Computed values

1. scandium tantalate (ScTaO4) [P-1]: PBEsol unit cell volume (Z = 2) 129.8 Å³, volume per atom 10.82 Å³
2. HfZr2Ru3Co3Al3 [Imm2]: PBEsol unit cell volume (Z = 2) 341.5 Å³, volume per atom 14.23 Å³
3. barium lanthanum tantalum oxide Ba2LaTaO6 [C2/m]: PET-OMAD-S (machine-learned potential) unit cell volume 322.2 Å³, number of formula units Z 2, volume per atom 16.11 Å³
4. potassium aluminum zirconium oxide KAlZr2O6 [Amm2]: SCAN unit cell volume (20 atoms) 356.9 Å³, volume per atom 17.84 Å³
5. RhSbSe4 [C2/m]: HSE06+D3 unit cell volume (Z = 2) 282.6 Å³, volume per atom 23.55 Å³
6. CaScAsF2 [P3m1]: r2SCAN unit cell volume (Z = 1) 84.65 Å³
7. barium manganese iron arsenide Ba2Mn3FeAs4 [P42/mcm]: r2SCAN unit cell volume 458.4 Å³, number of atoms in the cell 20
8. chalcopyrite BeGeN2: r2SCAN unit cell volume (16 atoms) 147.0 Å³
9. Al4AsP3 [Amm2]: r2SCAN+rVV10 unit cell volume 336.0 Å³, number of atoms in the cell 16
10. ordered YAs0.75P0.25 [Cmmm]: r2SCAN unit cell volume (16 atoms) 388.2 Å³
11. lanthanum yttrium oxide (LaYO3) [P21/m]: PBE unit cell volume (10 atoms) 151.6 Å³
12. BaIrAsO6 [P312]: r2SCAN unit cell volume 130.1 Å³, number of atoms in the cell 9, volume per atom 14.46 Å³
13. calcium copper oxide CaCu2O3 [Pmmn]: r2SCAN+rVV10 unit cell volume (12 atoms) 142.6 Å³
14. Li2Sc2NiPdPb2 [P-4m2]: r2SCAN unit cell volume (Z = 1) 136.7 Å³, volume per atom 17.09 Å³
15. ordered VSn0.75Ge0.25H [P-6m2]: MACE-MPA-0 (machine-learned potential) (remark: doubtful: it relaxed to a cell whose proportions differ from the given one's by over 8%) unit cell volume (12 atoms) 148.2 Å³, volume per atom 12.35 Å³
16. Ru2IrNi intermetallic [P-6m2]: r2SCAN+rVV10 unit cell volume 52.19 Å³, number of atoms in the cell 4
17. barium gold aluminum selenide BaAu2AlSe4 [I222]: r2SCAN+rVV10 unit cell volume 411.2 Å³, number of formula units Z 2, volume per atom 25.70 Å³
18. CsI2Cl5 [P21]: r2SCAN+rVV10 unit cell volume (Z = 2) 543.8 Å³
19. CdAl4N4Te [R3m]: PET-OMAD-S (machine-learned potential) unit cell volume (hexagonal axes, Z = 3) 417.1 Å³
20. RhAsTe [P213]: r2SCAN+rVV10 unit cell volume 236.2 Å³, number of atoms in the cell 12
21. NbSiAs [P4/nmm]: LDA unit cell volume 93.86 Å³, number of atoms in the cell 6
22. GeZr2SiO8 [Imm2]: r2SCAN unit cell volume (48 atoms) 512.5 Å³, volume per atom 10.68 Å³
23. ScNiGa intermetallic [Imma]: HSE06 unit cell volume (Z = 4) 182.0 Å³, volume per atom 15.17 Å³
24. osmium palladium arsenide OsPdAs [F-43m]: r2SCAN unit cell volume 191.1 Å³, number of atoms in the cell 12, volume per atom 15.93 Å³